Calculated properties

Task: estimate the DFT (r2SCAN) result for Y2MgAl3 [P63/mmc].
Answer: unit cell volume 255.8 Å³ and number of formula units Z 2

Q: What does DFT (r2SCAN) give for Cu₂CdSnS₂Te₂ [C2, no. 5]?
A: The unit cell volume (Z = 2) is 406.3 Å³.

Q: What does MACE-MPA-0 (machine-learned potential) give for β-PbO₂?
A: The cell volume V (Z = 2) is 89.19 Å³.

Task: estimate the MEAM (force field) result for Fe₃Co₂Ni₇ [P2/m, no. 10].
Answer: cell volume (Z = 1) 135.0 Å³ and volume per atom 11.25 Å³